First-principles data

hexagonal Nb3WS6 (#182) by DFT (r2SCAN) => elastic constant (C11) 216 GPa, elastic constant (C12) 63.2 GPa, elastic constant (C13) 71.0 GPa, elastic constant (C33) 216 GPa, elastic constant (C44) 93.9 GPa
Ni5Sn (C2/m) by DFT (r2SCAN) => elastic constant (C11) 280 GPa, elastic constant (C12) 163 GPa, elastic constant (C13) 130 GPa, elastic constant (C22) 254 GPa, elastic constant (C23) 153 GPa, elastic constant (C33) 270 GPa
monoclinic CsK(H6TeO6)(SO4) (#14) by DFT (r2SCAN) => elastic constant (C46) -3.8 GPa
orthorhombic K2AuP (#63) by r2SCAN+rVV10 => elastic constant (C44) 22.9 GPa, elastic constant (C55) 6.9 GPa, elastic constant (C66) 9.0 GPa